compound & space group & method & result \\
\hline
HoO$_6$Sr$_2$Ta & P2$_1$/c & r²SCAN & unit cell volume (Z = 2) 280.0 Å³; volume per atom 14.00 Å³ \\
Fe3Ir & Fm-3m & r²SCAN & unit cell volume 203.5 Å³; number of formula units Z 4 \\
Y4FeRuNi2 & I4/mmm & HSE06 & unit cell volume 306.4 Å³; number of formula units Z 2 \\
KPdVO4 & P-1 & r2SCAN+rVV10 & unit cell volume (Z = 2) 204.4 Å³; volume per atom 14.60 Å³ \\
Ga$_2$GdIr$_6$Y$_3$ & R3m & PBEsol & unit cell volume (hexagonal axes, 36 atoms) 631.0 Å³ \\
AsCa$_{16}$O$_{48}$Sn$_{15}$ & P$\bar{1}$ & r2SCANh & unit cell volume (Z = 1) 976.8 Å³ \\
Au$_3$Ga$_4$PdY$_2$ & P$\bar{4}$m2 & r²SCAN & unit cell volume 192.2 Å³; number of formula units Z 1 \\
AgNi5 & Pmmm & MACE-MPA-0 (machine-learned potential) & unit cell volume 72.70 Å³; number of atoms in the cell 6 \\
Ga$_3$Mo$_2$Se$_7$ & P$\bar{6}$ & r2SCAN+rVV10 & unit cell volume (24 atoms) 565.0 Å³ \\
AgRuZn$_2$ & P4/mmm & LDA & unit cell volume 53.84 Å³; number of formula units Z 1 \\
As$_2$N$_2$Nb$_3$Ta & Pmm2 & LDA & unit cell volume 109.5 Å³; number of formula units Z 1 \\
InMnNb & P6$_3$/mmc & r²SCAN & unit cell volume (Z = 2) 106.9 Å³ \\
Al$_3$Cu$_3$Pt$_2$ & P$\bar{6}$2m & EAM (force field) & unit cell volume 114.1 Å³; number of atoms in the cell 8; volume per atom 14.26 Å³ \\
MoO$_6$VZn$_2$ & R3 & r²SCAN & unit cell volume (hexagonal axes, 30 atoms) 312.6 Å³; volume per atom 10.42 Å³ \\
CoMn$_3$ScZr & P6$_3$mc & r²SCAN & unit cell volume 186.5 Å³; number of formula units Z 2 \\
AlB$_2$Fe$_2$La$_2$ & C2/c & PBE & unit cell volume 895.4 Å³; number of formula units Z 8; volume per atom 15.99 Å³ \\
Pd$_{11}$Tl$_5$ & P4/mmm & r²SCAN & unit cell volume 273.9 Å³; number of formula units Z 1 \\
MnNpS$_6$Sr$_2$ & P2$_1$/c & r²SCAN & unit cell volume (20 atoms) 466.0 Å³; volume per atom 23.30 Å³ \\
BaN$_6$ & P2$_1$/m & r2SCAN+rVV10 & unit cell volume 222.2 Å³; number of formula units Z 2; volume per atom 15.87 Å³ \\
Ru3WO8 & Immm & HSE06 & unit cell volume 255.0 Å³; number of formula units Z 2 \\
Bi2SeO6 & Ccce & SevenNet-0 (machine-learned potential) & unit cell volume 518.6 Å³; number of atoms in the cell 36; volume per atom 14.41 Å³ \\
Sc4IrAl3 & Pmmm & r²SCAN & unit cell volume (Z = 1) 147.5 Å³; volume per atom 18.44 Å³ \\
Fe$_8$Mo$_3$Ti & P3m1 & PET-OMat-S (machine-learned potential) & unit cell volume (12 atoms) 147.1 Å³ \\
NiCoSi & Pnma & PBEsol & unit cell volume 125.1 Å³; number of formula units Z 4; volume per atom 10.43 Å³ \\
AsCd$_4$P$_2$Rb & R$\bar{3}$m & PBEsol & unit cell volume (hexagonal axes, Z = 3) 604.3 Å³ \\
Ba$_2$O$_8$Si$_3$ & P2$_1$/c & HSE06 & unit cell volume (Z = 4) 830.4 Å³; volume per atom 15.97 Å³ \\
monoclinic Cl$_6$K$_2$Sn & - & PBEsol & unit cell volume (Z = 2) 505.4 Å³; volume per atom 28.08 Å³ \\
PdCu7 & Fm-3m & PBEsol & unit cell volume (Z = 4) 377.4 Å³; volume per atom 11.79 Å³ \\
Ag$_6$Li$_3$Mg & P2$_1$/m & r²SCAN & unit cell volume (Z = 2) 327.0 Å³ \\
O$_4$SnZr & Pca2$_1$ & r²SCAN & unit cell volume 292.3 Å³; number of atoms in the cell 24; volume per atom 12.18 Å³ \\
LuRu2Ga2B & P4/mmm & MS2 & unit cell volume (6 atoms) 90.64 Å³ \\
BaSrHg2Sb2 & P-3m1 & PBEsol & unit cell volume 183.1 Å³; number of atoms in the cell 6; volume per atom 30.52 Å³ \\